Computed values

Crystal  Symmetry  System  Functional  Lattice thermal conductivity (a) [W/(m K)]  Lattice thermal conductivity (b) [W/(m K)]  Lattice thermal conductivity (c) [W/(m K)]
LaO$_{12}$Y$_{7}$  No. 24  T/K = 300  r2SCAN meta-GGA  9.0  8.3  8.7